First-principles data

## TiCr₂ZnO₆ (R3, #146)
r²SCAN+U results
mean electron effective mass: 4.30 electron masses

## NaAlSe2 (I-42d), +0.8% uniaxial strain along [110]
DFT-PBEsol results
mean electron effective mass: 0.21 electron masses

## PtSr₂H₄ (I4/mmm, #139)
DFT (LDA) results
mean electron effective mass: 0.37 electron masses

## CaAl2Se4 (Cccm)
r²SCAN+rVV10 results
mean electron effective mass: 0.52 electron masses